Computed values

At the r²SCAN level, Sc6Se2S (P21/c) shows a density of states at the Fermi energy of 0.69 per eV per atom.
According to r²SCAN, the Sc-Zr-In compound ScZr5In3 (P63/mcm) has a density of states at the Fermi energy of 0.82 per eV per atom.
At the r²SCAN level, MgMoB4 (magnesium molybdenum boride) (P6/mmm) shows a density of states at the Fermi energy of 0.16 per eV per atom.
According to r²SCAN, the Mg-Ag-Zn compound MgAg6Zn5 (Cmmm) has a density of states at the Fermi energy of 0.23 per eV per atom.